the study of adsorption in HSE06 (starting from r2SCAN+rVV10's structures) run on UCl4F (space group I4/m), (110) face finished: E_ads of CO (HSE06) = -0.01 eV